First-principles data

1. orthorhombic K2ReCl2F4 [Pnma, orthorhombic]: r²SCAN unit-cell volume (36 atoms) 778.7 Å³, volume per atom 21.63 Å³
2. ZrFeSb [P63mc]: r2SCAN+rVV10 unit-cell volume 111.6 Å³, number of formula units Z 2